Calculated properties

CS₅Ta₄ [C2/m]
functional: r²SCAN
ε_1 at 633 nm: 12
ε″(633 nm): 15

La3Pd4Cu4 [Immm]
functional: r²SCAN
ε_1 at 633 nm: -0.52
ε″(633 nm): 17

AuCoNbZn [P4mm]
functional: r²SCAN
ε_1 at 633 nm: -2.6
ε″(633 nm): 20

HfInZn₂ [P4/mmm]
functional: r²SCAN
ε_1 at 633 nm: 11
ε″(633 nm): 22

CaMg₇ [P-6m2]
functional: r²SCAN
ε_1 at 633 nm: -24
ε″(633 nm): 7.2

Ca₂GeNi₄Sb₃ [P-4m2]
functional: r²SCAN
ε_1 at 633 nm: -3.6
ε″(633 nm): 9.5

La4GeAs2 [I-42d]
functional: r2SCAN+rVV10
ε_1 at 633 nm: 2.7
ε″(633 nm): 8.1

Y6GeAs5 [C2/m]
functional: r²SCAN
ε_1 at 633 nm: 4.3
ε″(633 nm): 8.2

Pd2ZnSi2 [C2/m]
functional: r²SCAN
ε_1 at 633 nm: 2.8
ε″(633 nm): 24

CN₃S₃Sc₈ [R-3m]
functional: r²SCAN
ε_1 at 633 nm: 3.4
ε″(633 nm): 4.6

AlInMg₂ [I4/mmm]
functional: r²SCAN
ε_1 at 633 nm: -33
ε″(633 nm): 35

AlCr₄V [P4/mmm]
functional: r²SCAN
ε_1 at 633 nm: 11
ε″(633 nm): 25

AuMg₆Sn [P4/mmm]
functional: r²SCAN
ε_1 at 633 nm: -19
ε″(633 nm): 21

ScNiAl3 [Pnma]
functional: r²SCAN
ε_1 at 633 nm: 0.58
ε″(633 nm): 18

Fe₃Hf₂Ru [P6₃/mmc]
functional: r²SCAN
ε_1 at 633 nm: 0.14
ε″(633 nm): 31

AgPt₃Sn₄Y₂ [P-4m2]
functional: r²SCAN
ε_1 at 633 nm: 1.5
ε″(633 nm): 16

CaAs2 [Cmcm]
functional: r²SCAN
ε_1 at 633 nm: -4.1
ε″(633 nm): 7.9

PrPtSb [P6₃mc]
functional: r²SCAN
ε_1 at 633 nm: 4.2
ε″(633 nm): 18

CdHoNi₄ [F-43m]
functional: r²SCAN
ε_1 at 633 nm: -12
ε″(633 nm): 19

VMnRu2 [Fm-3m]
functional: r²SCAN
ε_1 at 633 nm: 14
ε″(633 nm): 40

AgZn₇ [Fm-3m]
functional: r²SCAN
ε_1 at 633 nm: -36
ε″(633 nm): 12

GeLaPd₂Si [I4mm]
functional: r²SCAN
ε_1 at 633 nm: -1.9
ε″(633 nm): 7.7

Ag₅GaTe₆ [C2/m]
functional: r2SCAN+rVV10
ε_1 at 633 nm: -2.6
ε″(633 nm): 6.9

CuNb₆Pt [Pm-3]
functional: r²SCAN
ε_1 at 633 nm: -7.5
ε″(633 nm): 30

CaZn₃ [Cmcm]
functional: r²SCAN
ε_1 at 633 nm: -7.0
ε″(633 nm): 20

AlPtSr [Pnma]
functional: r²SCAN
ε_1 at 633 nm: -3.1
ε″(633 nm): 12

AuV₇ [I4/mmm]
functional: r²SCAN
ε_1 at 633 nm: -5.5
ε″(633 nm): 25

PdGe2Te4 [R-3m]
functional: r2SCAN+rVV10
ε_1 at 633 nm: -2.3
ε″(633 nm): 18

PdPtAu2 [R3m]
functional: r²SCAN
ε_1 at 633 nm: -11
ε″(633 nm): 21

Ag₂AlSrZn [Imm2]
functional: r²SCAN
ε_1 at 633 nm: -16
ε″(633 nm): 16

CaMg₂Sr₄ [R-3m]
functional: r²SCAN
ε_1 at 633 nm: -7.6
ε″(633 nm): 5.5

W2AlB [P63/mmc]
functional: r²SCAN
ε_1 at 633 nm: 7.4
ε″(633 nm): 14